At the HSE12 level, La3CP (Cmcm) shows an average volume per atom of 25.0 Å3/atom.
According to r2SCAN, orthorhombic Mn2FeB2 (Cmmm, no. 65) has an average volume per atom of 9.1 Å3/atom.
According to r2SCAN+rVV10, monoclinic Na2Cu2PuTe4 (C2/m, no. 12) has an average volume per atom of 26.8 Å3/atom.
According to HSE06, orthorhombic LaHg3Si (Fmm2, no. 42) has an average volume per atom of 23.5 Å3/atom.